formula	system	method	result
B2 LuHg	-	PBEsol	linear CTE α_avg (300 K) 13.14 10⁻⁶/K; mode-averaged Grüneisen parameter at room temperature 1.787; Cp (300 K) 51.38 J/(mol K); entropy S at T = 298.15 K 106.24 J/(mol K)
β-TeO3	at 6 GPa	PET-OMAD-S (machine-learned potential)	softest optical mode frequency at q = 0 (negative if unstable) 169.7 cm^-1; linear CTE α_avg (300 K) 6.867 10⁻⁶/K; α_⊥c(300 K) 6.488 10⁻⁶/K; linear thermal expansion coefficient parallel to the c axis at room temperature 7.625 10⁻⁶/K; mode-averaged Grüneisen parameter at room temperature 0.940; Cp (300 K) 73.16 J/(mol K)